Computed values

RbReO2F4 [P-421m] was studied in r²SCAN+rVV10, where its theoretical Eg equals 3.82 eV.